Within revPBE, γ-germanium(IV) nitride is found to have a cell volume V (Z = 8) of 583.8 Å³.
Within r2SCAN+D3(BJ)-ATM+SOC, Hf3 S5 Se1 [R3] is found to have a cell volume V (hexagonal axes, 27 atoms) of 623.1 Å³.
Within PBE+U, La1 Ni3 O7 Sr1 [Cm] is found to have a cell volume V of 691.2 Å³, a number of formula units Z of 4 and a volume per atom of 14.40 Å³.
magnesium peroxide [Immm] was studied in HSE, where its cell volume V (6 atoms) equals 56.86 Å³.
Within SevenNet-0 (machine-learned potential), hafnium monosulfide [I4$_1$md] is found to have a cell volume V of 139.3 Å³, a number of atoms in the cell of 8 and a volume per atom of 17.41 Å³.
In5 Sb1 Se2 Te7 [P3m1] was studied in rVV10, where its cell volume V equals 468.3 Å³ and its number of formula units Z equals 1.
Within PET-MAD-S 1.6 (machine-learned potential), WO3 [P4/nmm] is found to have a cell volume V (Z = 2) of 111.1 Å³ and a volume per atom of 13.89 Å³.
Within SG4, Ti2GeAs3 [P-4m2] is found to have a cell volume V of 97.28 Å³ and a number of atoms in the cell of 6.
Fe6 In2 N1 [Fm$\bar{3}$m] was studied in r²SCAN (remark: doubtful), where its cell volume V equals 463.0 Å³ and its number of formula units Z equals 4.
Within r²SCAN, Ni5 Sc12 Sn1 [Immm] is found to have a cell volume V of 709.2 Å³ and a number of formula units Z of 2.
Within OFR2, SrCa3Ga2 [P4mm] is found to have a cell volume V of 183.8 Å³ and a number of formula units Z of 1.
Within MACE-MPA-0+D3(BJ) (machine-learned potential), tetragonal perovskite sodium tantalum oxide is found to have a cell volume V (10 atoms) of 120.3 Å³.
CsRb3Pt2Bi4 [Amm2] was studied in PET-OMat-S (machine-learned potential), where its cell volume V equals 816.8 Å³, its number of formula units Z equals 2 and its volume per atom equals 40.84 Å³.
Within HSE, Mg3 Nb6 O11 [P$\bar{3}$m1] is found to have a cell volume V (Z = 1) of 234.2 Å³.
Ge1 Ir5 Mo4 [P1] was studied in r²SCAN, where its cell volume V equals 1188 Å³ and its number of atoms in the cell equals 80.
Within WC, Co2 Cu1 Hf4 [R$\bar{3}$m] is found to have a cell volume V (hexagonal axes) of 356.4 Å³ and a number of formula units Z of 3.